DFT results

Crystal; Symmetry; Method; Net magnetic moment [μB per formula unit]
AlSbI₆; No. 15; r²SCAN+rVV10; 0.00